DFT results

crystal; symmetry; method; result
Sc2TiPtN; P4/mmm; DFT-r2SCAN; resistivity times mean free path along worst axis 36.5 ×10⁻¹⁶ Ω m²
Cr2Mn3C2; C2/c; DFT-r2SCAN; "resistivity times mean free path along worst axis 61.7 ×10⁻¹⁶ Ω m²; spin polarisation of current -3 %"
CaAu3Si; P4/nmm; DFT-r2SCAN; resistivity times mean free path along worst axis 16.5 ×10⁻¹⁶ Ω m²
Hf2Ni2Si3; Cmcm; DFT-r2SCAN; resistivity times mean free path along worst axis 53.6 ×10⁻¹⁶ Ω m²
Ti6NiCu; I4/mmm; DFT-r2SCAN; resistivity times mean free path along worst axis 25.8 ×10⁻¹⁶ Ω m²
CoSe; Pmmn; r²SCAN+rVV10; resistivity times mean free path along worst axis 79.1 ×10⁻¹⁶ Ω m²
SrCa2MgNi; P4/mmm; DFT-r2SCAN; "resistivity times mean free path along worst axis 24.8 ×10⁻¹⁶ Ω m²; spin polarisation of current -2 %"
Mg5CuAu4; P4/mmm; DFT-r2SCAN; resistivity times mean free path along worst axis 10.4 ×10⁻¹⁶ Ω m²